DFT results

When CuAu-ordered GaAs0.5P0.5 is calculated with DFT (r2SCAN), the hole polaron coupling constant α is 0.18 and the dimensionless Fröhlich coupling strength for conduction electrons is 0.17.
When Hf4RhIr3 in I4/mmm is calculated with DFT (r2SCAN), the modulus of rigidity is 37.8 GPa, the Young's modulus of elasticity is 106 GPa, the transverse contraction ratio is 0.41, the theoretical density is 16.5 g/cc, the B is 189 GPa and the universal elastic anisotropy index is 1.8.
We ran DFT (r2SCAN) on Cu9GaAl2 in P4/mmm and found that its Im ε_inter at ħω = 0.5 eV is 34, its Im ε_inter at ħω = 0.75 eV is 7.8, its Im ε_inter at ħω = 1 eV is 3.1, its Im ε_inter at ħω = 1.25 eV is 1.9, its Im ε_inter at ħω = 1.5 eV is 1.5 and its Im ε_inter at ħω = 2 eV is 4.3.
In experiments on unstrained SrWO4 (I41/a), the static permittivity is 7.9 (ceramic, microwave frequency). We ran DFT (r2SCAN) on tetragonal strontium tungstate (under uniaxial strain of -1.6% in the [110] direction) and found that its εs is 9.
We ran r²SCAN+rVV10 on V4SbTe8 in F-43m and found that its volume per atom is 28 Å3/atom.
We ran DFT (LDA) on the (11-22) facet of Zr5Al3N in P6_3/mcm and found that its work function Φ is 3.9 eV.
When the 99Ru Mössbauer spectrum of Zr3Co2Ru in P4/mmm is calculated with DFT (r2SCAN), the Ru isomer shift δ (vs. Ru metal) is 0.01 mm/s, the nuclear quadrupole coupling constant of ruthenium is -0.02 mm/s, the Vzz at the Ru nucleus is -0.21 ×10²¹ V/m² and the ruthenium electric field gradient (EFG) asymmetry parameter is 0.00.
We ran r²SCAN+rVV10 on GaAl2Sb3 in Cc and found that its single-crystal elastic constant C11 is 107 GPa, its single-crystal elastic constant C12 is 35.4 GPa, its single-crystal elastic constant C13 is 29.0 GPa, its single-crystal elastic constant C22 is 107 GPa, its single-crystal elastic constant C23 is 29.1 GPa and its single-crystal elastic constant C33 is 113 GPa.